DFT (r2SCAN) gives Y9C (No. 194) (remark: the magnetic order is undecided) a magnetization M of 0.00 μ_B/atom.